Simulation summary

formula, symmetry, theory, remark, result
Hg₂Zn₄S₃Se₃, "P3m1, trigonal", SevenNet-0 (machine-learned potential), -, unit cell volume 289.9 Å³; number of formula units Z 1
ScHfRuCo, "F-43m, cubic", SOGGA, -, unit cell volume 246.7 Å³; number of atoms in the cell 16
NaAg2AlF6, Fm-3m, DFT (PBEsol), -, unit cell volume (Z = 4) 498.4 Å³; volume per atom 12.46 Å³
LuRuZn₄, "F-43m, cubic", r2SCAN meta-GGA, -, unit cell volume 357.6 Å³; number of formula units Z 4
Mg₄Hf₂C, "P-3m1, trigonal", r2SCAN meta-GGA, -, unit cell volume (7 atoms) 141.0 Å³; volume per atom 20.14 Å³
CaNi₂Ga, "P6₃/mmc, hexagonal", DFT (PBEsol), -, unit cell volume (Z = 2) 139.1 Å³; volume per atom 17.39 Å³
Ru₄Ge₃Si, "R3, rhombohedral", r2SCAN meta-GGA, -, unit cell volume (hexagonal axes) 336.2 Å³; number of formula units Z 3
hexagonal Ni₂P, -, r2SCAN0, -, unit cell volume 96.39 Å³; number of formula units Z 3
SnGeSe₄, "C2, monoclinic", HSE06 hybrid DFT, -, unit cell volume 372.3 Å³; number of formula units Z 2; volume per atom 31.02 Å³
In5PS4Cl2, Amm2, r2SCAN meta-GGA, -, unit cell volume (24 atoms) 680.2 Å³
Ti8Ru5Ir, P1, r2SCAN meta-GGA, -, unit cell volume (14 atoms) 205.7 Å³
BaTi2O4, P4/mmm, r2SCAN+U, -, unit cell volume (Z = 3) 262.1 Å³
Cr₃FeAl₄, "P4/mmm, tetragonal", MACE-MPA-0 (machine-learned potential), not the ground state, unit cell volume 107.9 Å³; number of atoms in the cell 8
Gd₃Ni₃Zn, "Cmcm, orthorhombic", PBE+U, -, unit cell volume 547.7 Å³; number of atoms in the cell 28; volume per atom 19.56 Å³
WZ InP, -, DFT (PBEsol), -, unit cell volume (Z = 2) 101.6 Å³; volume per atom 25.39 Å³
Ta4FeSi, P4/mcc, r2SCAN meta-GGA, -, unit cell volume (Z = 2) 191.8 Å³